Calculated properties

Within r2SCAN+rVV10, HfP2Se6 (Fdd2, No. 43) is found to have a 5d orbital population per Hf atom (occupied states) of 2.6, a 3p orbital population per P atom (occupied states) of 3.0, a 4p orbital population per Se atom (occupied states) of 4.4 and an occupied Se 4p band centre relative to the VBM of -2.10 eV.
ThRbSe2F (P2_1/m, No. 11) was studied in r2SCAN+rVV10, where its enthalpy of formation equals -2.50 eV/atom.
Al3HgLiSi3O12 (P6_3, No. 173) was studied in r²SCAN, where its net spin moment equals 0.00 μ_B/atom.
An atomically thin sheet of Bi2Pb2S5 (two layers, turned 180°, S over a deeper S) was studied in rev-vdW-DF2, where its calculated direct gap Eg,dir equals 0.744 eV.
Pd2AgZn (Fm-3m) (at 12 GPa) was studied in HISS, where its frequency of the lowest Γ-point optical mode (negative values denote imaginary frequencies) equals 171.1 cm⁻¹.
Within r2SCAN+D3(BJ), 3R-NbS2 (R3m, No. 160) (+1% biaxial strain in the (0001) plane, other dimensions held) is found to have a near-Fermi-level density of states (DOS, window half-width ≈ 0.2 eV) of 0.969 states/eV per atom, an average vF of 2.073 10⁵ m/s, a strain energy Es of 3.205 meV per atom and an average of the two in-plane principal stresses (tension taken as positive) of 2.485 GPa.
Within r2SCAN+rVV10, YH2Br (P-3m1, No. 164) (remark: without LO-TO splitting) is found to have a highest-frequency Γ mode without LO–TO splitting of 1246 cm⁻¹.
Within r²SCAN, WMn5 (F-43m) is found to have a zz component of the W electric-field-gradient tensor in its principal axis system of -6.05 ×10²¹ V/m² and an asymmetry parameter η of the W EFG tensor of 0.00.
Zr3C2N (Immm, No. 71) (on the lattice of Ti3C2N) was studied in r²SCAN, where its nearest-neighbor distance averaged over all atoms equals 2.147 angstrom and its ⟨d⟩ from the Zr site to its 6 NNs equals 2.150 angstrom.
Within r2SCAN+rVV10, CaMgTeSe (P21/m) is found to have an enthalpy of formation of -1.64 eV/atom.
Within r2SCAN+rVV10, In2K3P3 (Cmcm, No. 63) is found to have an enthalpy of formation of -0.51 eV/atom.
Within HSE, ZnSiN2 (P-42c, No. 112) is found to have a net spin moment of 0.00 μ_B/atom.
Within phonons alone in r2SCAN, at 300 K, CuNiSc (Pnma, No. 62) is found to have an electronic mean free path ℓ at T = 300 K calculated with r²SCAN of 6.0 nm.
Within MS2, Ni3PdSi2 (P4mm, No. 99) is found to have a near-Fermi-level density of states (DOS, window half-width ≈ 0.2 eV) of 0.161 states/eV per atom.
HfGaN2 (P3m1, No. 156) was studied in r²SCAN, where its enthalpy of formation equals -0.88 eV/atom.
MgNiGe (I4/mmm) was studied in r²SCAN, where its unscreened Drude plasma energy equals 4.74 eV, its lowest unscreened intraband plasma energy over electric-field directions equals 2.81 eV, its ħω of the lowest plasmon equals 16.32 eV, its localized surface plasmon resonance quality factor −ε1/ε2 at 633 nm equals 0.14, its total solar absorptance of an opaque surface equals 42 % and its daylight transmittance of a 10 nm film equals 34 %.